First-principles data

With DFT (PBEsol), we obtain for orthorhombic TlInCuCl$_{2}$Br$_{2}$ (space group Cmmm) a unit cell volume (Z = 4) of 708.1 Å³ and a volume per atom of 25.29 Å³.
With r²SCAN+rVV10, we obtain for monoclinic Fr$_{6}$Zn$_{2}$O$_{5}$ (space group Cm) a unit cell volume of 695.5 Å³ and a number of atoms in the cell of 26.
Calculations on monoclinic Cd$_{2}$Zn$_{3}$Se$_{3}$TeS (space group Cm) with PET-OMat-S (machine-learned potential) yield a volume of the conventional unit cell of 525.5 Å³ and a number of formula units Z of 2.
With r²SCAN+rVV10, we obtain for trigonal AlTe (aluminum monotelluride) (space group P$\bar{3}$m1) a unit cell volume (Z = 2) of 126.0 Å³.
With r2SCAN meta-GGA, we obtain for orthorhombic TiNbRh$_{2}$Pt$_{2}$Zn$_{2}$ (space group C222) a unit cell volume (16 atoms) of 233.6 Å³.
Calculations on orthorhombic Ti$_{4}$SnN$_{2}$ (space group Cmcm) with PET-OMAD-S (machine-learned potential) yield a cell volume of 363.1 Å³ and a number of formula units Z of 4.
With r2SCAN meta-GGA, we obtain for monoclinic Gd$_{2}$ONF (space group P2/m) a cell volume V of 145.3 Å³ and a number of formula units Z of 2.
Calculations on monoclinic Cd$_{2}$Ga$_{2}$S$_{5}$ (space group C2) with r2SCAN meta-GGA yield a volume of the unit cell of 423.2 Å³, a number of atoms in the cell of 18 and a volume per atom of 23.51 Å³.
With DFT (PBEsol), we obtain for trigonal CsLiHgF$_{6}$ (space group P3m1) (remark: doubtful: two programs disagree under PBEsol) a unit-cell volume (9 atoms) of 175.6 Å³ and a volume per atom of 19.51 Å³.
With r2SCAN meta-GGA, we obtain for hexagonal BaTiAs$_{2}$ (space group P6$_{3}$/mmc) a unit-cell volume of 197.2 Å³ and a number of atoms in the cell of 8.
Calculations on rhombohedral NaYS$_{2}$ (sodium yttrium sulfide) (space group R$\bar{3}$m) with PET-MAD-S 1.6 (machine-learned potential) yield a conventional cell volume (hexagonal axes) of 272.5 Å³ and a number of atoms in the cell of 12.
Calculations on rhombohedral Y$_{2}$CSe (space group R$\bar{3}$m) with vdW-DF3-opt1 yield a unit-cell volume (hexagonal axes, Z = 3) of 235.6 Å³ and a volume per atom of 19.64 Å³.